FrScTe$_2$ (P6$_3$/mmc, #194) was studied in r2SCANh, where its cell volume equals 295.1 Å³ and its number of formula units Z equals 2.